* Sc6Co5 (#139): r2SCAN spin polarization of the current (negative for minority spin) 64 %, minimum directional plasma frequency 3.03 eV, highest Drude plasma frequency along any direction 3.90 eV, ρλ product 19.2 10⁻¹⁶ Ω m², ρλ along the best axis 16.0 10⁻¹⁶ Ω m², resistivity × electron MFP, worst axis 32.1 10⁻¹⁶ Ω m²
* Cu6Zn6Ge (I4/mmm): r2SCAN spin polarization of the current (negative for minority spin) 0.00 %, minimum directional plasma frequency 6.45 eV, highest Drude plasma frequency along any direction 7.92 eV, ρλ product 10.3 10⁻¹⁶ Ω m², ρλ along the best axis 9.3 10⁻¹⁶ Ω m², resistivity × electron MFP, worst axis 13.3 10⁻¹⁶ Ω m²
* Sr2Ir2Ge (#15): r2SCAN spin polarization of the current (negative for minority spin) 0.00 %, minimum directional plasma frequency 1.11 eV, highest Drude plasma frequency along any direction 2.55 eV, ρλ product 63.7 10⁻¹⁶ Ω m², ρλ along the best axis 33.6 10⁻¹⁶ Ω m², resistivity × electron MFP, worst axis 141.7 10⁻¹⁶ Ω m²
* Hf3Cu4Ge2 (#189): r2SCAN spin polarization of the current (negative for minority spin) 0.00 %, minimum directional plasma frequency 2.43 eV, highest Drude plasma frequency along any direction 2.44 eV, ρλ product 29.0 10⁻¹⁶ Ω m², ρλ along the best axis 28.3 10⁻¹⁶ Ω m², resistivity × electron MFP, worst axis 30.4 10⁻¹⁶ Ω m²
* Pa3Tc2RuSn3 (P-62m): r2SCAN spin polarization of the current (negative for minority spin) 0.00 %, minimum directional plasma frequency 1.85 eV, highest Drude plasma frequency along any direction 2.18 eV, ρλ product 27.7 10⁻¹⁶ Ω m², ρλ along the best axis 24.3 10⁻¹⁶ Ω m², resistivity × electron MFP, worst axis 29.8 10⁻¹⁶ Ω m²